DFT results

Q: What does vdW-DF3-opt2 give for NbWO3Br5 (space group P1)?
A: The volume of the conventional unit cell (10 atoms) is 253.3 Å³.

Task: estimate the RPBE result for KSi2P3 (space group C2/c).
Answer: volume of the conventional unit cell (Z = 16) 2299 Å³ and volume per atom 23.95 Å³

Q: What does DFT-LDA give for Pd2GeSi (space group P4mm)?
A: The volume of the conventional unit cell is 58.00 Å³ and the number of formula units Z is 1.

Task: estimate the SevenNet-0 (machine-learned potential) result for NiMo2 (space group P-3m1).
Answer: volume of the conventional unit cell 43.30 Å³ and number of formula units Z 1

Q: What does r2SCAN+D3(BJ) give for CuZrF6 (space group R-3)?
A: The volume of the conventional unit cell (hexagonal axes) is 321.6 Å³ and the number of atoms in the cell is 24.

Task: estimate the PET-OMat-S (machine-learned potential) result for Eu2CrMnAs4 (space group Imm2).
Answer: volume of the conventional unit cell (Z = 2) 330.1 Å³ and volume per atom 20.63 Å³

Q: What does r2SCAN meta-GGA give for ErNbN2 (space group P63/mmc)?
A: The volume of the conventional unit cell (8 atoms) is 95.28 Å³.

Task: estimate the r2SCAN+U result for BiCrMoO6 (space group Pna21).
Answer: volume of the conventional unit cell (Z = 4) 435.2 Å³ and volume per atom 12.09 Å³

Task: estimate the vdW-DF2 result for monoclinic GaTe.
Answer: volume of the conventional unit cell (24 atoms) 841.4 Å³

Task: estimate the r2SCAN+rVV10 result for Ca5Ge3 (space group I4/mcm).
Answer: volume of the conventional unit cell 865.3 Å³, number of formula units Z 4 and volume per atom 27.04 Å³

Q: What does r2SCAN-L give for TiV (space group Pm-3m) (remark: not the ground state; doubtful)?
A: The volume of the conventional unit cell is 30.36 Å³, the number of atoms in the cell is 2 and the volume per atom is 15.18 Å³.

Q: What does r2SCAN+U give for CoV5(PO4)6 (space group P1)?
A: The volume of the conventional unit cell is 427.7 Å³, the number of formula units Z is 1 and the volume per atom is 11.88 Å³.

Q: What does DFT (PBEsol) give for NbW3 (space group Cmmm)?
A: The volume of the conventional unit cell (Z = 2) is 128.4 Å³ and the volume per atom is 16.05 Å³.

Q: What does rev-vdW-DF2 give for ZrSnSe4 (space group P2/m)?
A: The volume of the conventional unit cell (Z = 1) is 159.5 Å³.

Q: What does r2SCAN meta-GGA give for NaLiSO4 (space group I-4)?
A: The volume of the conventional unit cell (Z = 2) is 165.9 Å³.

Task: estimate the r2SCAN meta-GGA result for K22Si10O21 (space group P1).
Answer: volume of the conventional unit cell (53 atoms) 1073 Å³

Q: What does r2SCAN meta-GGA give for Ti8Ta4CoNi3 (space group I4/mmm)?
A: The volume of the conventional unit cell (Z = 2) is 493.6 Å³.

Q: What does vdW-DF3-opt2 give for hexagonal Ni2P?
A: The volume of the conventional unit cell is 99.36 Å³ and the number of formula units Z is 3.

Q: What does PBE0 give for Cs2LaF5 (space group Pnma)?
A: The volume of the conventional unit cell (Z = 4) is 713.9 Å³.

Task: estimate the r2SCAN+rVV10 result for calcite-type InBO3.
Answer: volume of the conventional unit cell (hexagonal axes, 30 atoms) 312.0 Å³

Q: What does PBE+D4 give for Ga3AlAs2P2 (space group Cm)?
A: The volume of the conventional unit cell is 344.5 Å³ and the number of formula units Z is 2.

Task: estimate the r2SCAN+rVV10 result for K2NaMgP (space group P4/nmm).
Answer: volume of the conventional unit cell 350.5 Å³ and number of formula units Z 2

Q: What does DFT (PBE) give for B2 RuAl?
A: The volume of the conventional unit cell is 27.25 Å³ and the number of atoms in the cell is 2.

Task: estimate the DFT (PBEsol) result for Al4As3Sb (space group R3m).
Answer: volume of the conventional unit cell (hexagonal axes) 586.7 Å³, number of atoms in the cell 24 and volume per atom 24.45 Å³

Q: What does r2SCAN+rVV10 give for Ca3Bi2O (space group Cmcm)?
A: The volume of the conventional unit cell (24 atoms) is 631.7 Å³.

Q: What does r2SCAN meta-GGA give for MgZr3Zn4 (space group Im-3m)?
A: The volume of the conventional unit cell is 291.2 Å³ and the number of formula units Z is 2.

Task: estimate the DFT-LDA result for CuPt-ordered In2AsSb (space group R3m).
Answer: volume of the conventional unit cell (hexagonal axes) 367.9 Å³ and number of formula units Z 3

Task: estimate the r2SCAN+rVV10 result for KAsF6 (space group R-3).
Answer: volume of the conventional unit cell (hexagonal axes, 24 atoms) 347.3 Å³

Task: estimate the rev-vdW-DF2 result for MoSn3S4Se4 (space group P3m1).
Answer: volume of the conventional unit cell 280.8 Å³ and number of atoms in the cell 12

Q: What does DFT (PBEsol) give for TiZrCu (space group I4mm)?
A: The volume of the conventional unit cell (Z = 2) is 100.4 Å³.

Q: What does LAK give for GaSbO4 (space group P2/c)?
A: The volume of the conventional unit cell is 129.4 Å³ and the number of atoms in the cell is 12.

Task: estimate the DFT-LDA result for Mg2ZrS4 (space group Cmmm).
Answer: volume of the conventional unit cell 270.5 Å³ and number of atoms in the cell 14